Calculated properties

| Crystal | Symmetry | Method | ε2 at 0.5 eV excluding the intraband (Drude) term | ε2 at 0.75 eV excluding the intraband (Drude) term | ε2 at 1 eV excluding the intraband (Drude) term | ε2 at 1.25 eV excluding the intraband (Drude) term | ε2 at 1.5 eV excluding the intraband (Drude) term | ε2 at 2 eV excluding the intraband (Drude) term |
|---|---|---|---|---|---|---|---|---|
| ScAl2Ge | I4/mmm | r2SCAN | 33 | 31 | 32 | 35 | 31 | 34 |